{"formula": "trigonal ReTi2Se2Te4", "sg": "P3m1", "xc": "rVV10", "E_f [eV per atom]": -0.41}
{"formula": "hexagonal TaTi2", "sg": "P6/mmm", "xc": "DFT-HSE06", "remark": "doubtful: it includes the strain energy of another functional's geometry", "E_f [eV per atom]": 0.07}
{"formula": "La2AuAg3", "sg": "Pmm2", "xc": "BLYP", "E_f [eV per atom]": -0.56}
{"formula": "orthorhombic CuRuY", "sg": "Imma", "xc": "DFT-r2SCAN", "E_f [eV per atom]": -0.28}
{"formula": "orthorhombic AlGaB2As4", "sg": "Amm2", "xc": "vdW-DF2", "E_f [eV per atom]": -0.01}
{"formula": "tetragonal Mo2AgYO8", "sg": "I-4m2", "xc": "DFT-r2SCAN", "E_f [eV per atom]": -2.29}
{"formula": "rhombohedral Sn2Mg2Ca2Ba", "sg": "R-3m", "xc": "DFT-r2SCAN", "E_f [eV per atom]": -0.55}
{"formula": "monoclinic C16H16ClMnN2O3", "sg": "P2_1", "xc": "r2SCAN+rVV10", "E_f [eV per atom]": -0.28}